First-principles data

* AlGa2N3 (No. 156): DFT-PBE cell volume V 68.35 Å³, number of atoms in the cell 6
* La2(CN2)NBr (Cmmm): DFT-r2SCAN cell volume (Z = 4) 526.4 Å³
* Ti3MnNi12H4 (No. 123): DFT-r2SCAN unit cell volume (Z = 1) 190.6 Å³
* Ti (Fm-3m): vdW-DF volume of the conventional unit cell (4 atoms) 71.37 Å³, volume per atom 17.84 Å³
* Sn3GeO4 (No. 6): rVV10 unit cell volume 153.2 Å³, number of formula units Z 1
* CaCdGe2O6 (No. 146): DFT-r2SCAN volume of the conventional unit cell (hexagonal axes) 344.4 Å³, number of formula units Z 3
* KMg4P3 (No. 166): DFT-HSE06 unit-cell volume (hexagonal axes, 24 atoms) 558.7 Å³
* NaSnPO5 (No. 15): DFT-r2SCAN cell volume V (32 atoms) 383.0 Å³
* RbBiOTe (No. 160): r2SCAN+rVV10 unit cell volume (hexagonal axes) 319.7 Å³, number of formula units Z 3
* NpNi2BN (No. 63): DFT-r2SCAN unit cell volume 226.6 Å³, number of formula units Z 4
* MnB4 (No. 71): SevenNet-l3i5 (machine-learned potential) unit cell volume 73.62 Å³, number of formula units Z 2, volume per atom 7.362 Å³
* HfTaAl2 (No. 123): OFR2 conventional cell volume 69.04 Å³, number of atoms in the cell 4, volume per atom 17.26 Å³
* Li2AuAs (No. 225): DFT (LDA) unit cell volume 223.3 Å³, number of atoms in the cell 16
* ScAuSn (P-6m2): OFR2 unit cell volume (3 atoms) 60.79 Å³
* Hf4CO (No. 10): DFT-r2SCAN volume of the conventional unit cell 94.08 Å³, number of atoms in the cell 6
* cubic Laves phase HoPt2: PET-OMat (a learned potential that was trained on PBE), at its own relaxed structure and not DFT's cell volume V (Z = 8) 450.5 Å³
* ZnGaN2 (No. 115): PET-OMAD-S (machine-learned potential) unit cell volume (4 atoms) 46.16 Å³
* Sb3AsTe6 (No. 11): r2SCAN+rVV10 cell volume (Z = 2) 672.2 Å³
* CO2 (No. 136): optB88-vdW conventional cell volume (Z = 2) 81.49 Å³, volume per atom 13.58 Å³
* BaCuSn3 (No. 107): DFT-r2SCAN unit cell volume 269.2 Å³, number of atoms in the cell 10
* Ga3InNAs3 (No. 25): DFT-PBEsol volume of the conventional unit cell 163.9 Å³, number of atoms in the cell 8
* La3CuGeSe7 (No. 173): BEEF-vdW conventional cell volume 639.1 Å³, number of atoms in the cell 24
* cubic pyrochlore Cd2Re2O7: WC conventional cell volume (Z = 8) 1076 Å³, volume per atom 12.22 Å³
* Ta2WRu (No. 225): DFT-r2SCAN conventional cell volume 259.5 Å³, number of formula units Z 4
* Nb3CoIr2Al6 (No. 65): SevenNet-l3i5 (machine-learned potential) (remark: doubtful: it relaxed to a cell whose proportions differ from the given one's by over 8%) conventional cell volume (24 atoms) 362.9 Å³
* TiO2(B): DFT-PBEsol conventional cell volume (Z = 8) 285.0 Å³
* TlNiTi3O8 (No. 8): PBE+U unit cell volume (Z = 2) 306.3 Å³, volume per atom 11.78 Å³
* FeIrPt6 (No. 139): DFT-PBEsol conventional cell volume (Z = 2) 232.5 Å³, volume per atom 14.53 Å³
* CuSe2 (No. 58): DFT-r2SCAN volume of the unit cell (6 atoms) 117.4 Å³, volume per atom 19.57 Å³
* rock salt PbSe (No. 225): SevenNet-0 (machine-learned potential) unit cell volume 241.0 Å³, number of formula units Z 4, volume per atom 30.12 Å³
* wurtzite BeSe (No. 186): GFN1-xTB (tight binding) unit cell volume (Z = 2) 68.16 Å³, volume per atom 17.04 Å³
* RhPtGa2 (No. 123): DFT-r2SCAN unit-cell volume 56.72 Å³, number of formula units Z 1